At the LDA level, TaP2 (P6/mmm) shows an ab-plane ρ × λ of 6.053 10⁻¹⁶ Ω m² and a ρλ figure of merit for c-axis transport of 4.339 10⁻¹⁶ Ω m².